## MgB (R-3m, #166)
GGA-PBEsol results
unit cell volume (hexagonal axes, 12 atoms): 150.4 Å³
volume per atom: 12.54 Å³

## HfGeAs (P4/nmm, #129)
GGA-PBEsol results
unit cell volume: 108.1 Å³
number of atoms in the cell: 6

## Au<sub>4</sub>YMg<sub>3</sub> (P4/mmm, #123)
GGA-PBEsol results
unit cell volume (8 atoms): 150.2 Å³

## Sc5AuAl4 (P4/mmm)
r²SCAN results
cell volume V (Z = 1): 192.7 Å³
volume per atom: 19.27 Å³

## MoScN<sub>3</sub> (Ama2, #40)
PET-MAD-S 1.6 (machine-learned potential) results
cell volume: 263.6 Å³
number of atoms in the cell: 20

## Cu<sub>3</sub>Mg<sub>2</sub>As (R-3m, #166)
r²SCAN results
unit cell volume (hexagonal axes, Z = 3): 266.3 Å³

## VGa<sub>2</sub>FeO<sub>6</sub> (C2/c, #15)
r2SCAN+U results
conventional cell volume (Z = 4): 438.8 Å³

## Ag<sub>2</sub>Rh<sub>3</sub>IrCa<sub>4</sub> (Cm, #8)
GGA-PBEsol results
volume of the conventional unit cell (Z = 2): 411.9 Å³

## Ta2PtSn3 (P-3m1)
r²SCAN results
cell volume: 1742 Å³
number of atoms in the cell: 72

## CsRbHgTe (P4222)
GGA-PBEsol results
cell volume: 645.8 Å³
number of atoms in the cell: 16
volume per atom: 40.36 Å³

## In<sub>3</sub>TeSe<sub>2</sub> (P6<sub>3</sub>cm, #185)
r2SCAN+rVV10 results
cell volume V (24 atoms): 758.6 Å³

## WHoO<sub>4</sub>Br (P-1, #2)
r²SCAN results
unit cell volume: 494.8 Å³
number of atoms in the cell: 28

## NiIrMnTi (Pmmm, #47)
r2SCAN+rVV10 results
remark: not the ground state
unit cell volume: 53.39 Å³
number of atoms in the cell: 4

## SnSiO4 (Cmmm)
PET-OMat-S (machine-learned potential) results
unit cell volume (12 atoms): 122.6 Å³

## AuAlF6 (R-3)
r2SCAN+D3(BJ)-ATM results
cell volume (hexagonal axes): 285.5 Å³
number of formula units Z: 3
volume per atom: 11.90 Å³

## Ca3PdAl3 (C2/m)
r²SCAN results
unit cell volume (28 atoms): 699.2 Å³